Calculated properties

HfO$_{2}$–SiO$_{2}$–ZrO$_{2}$ glass (46 mol% HfO$_{2}$, 36 mol% SiO$_{2}$, 18 mol% ZrO$_{2}$) | r2SCAN+rVV10 (remark: a learned potential made the glass) | mass density (ρ): 6.06 g/cm3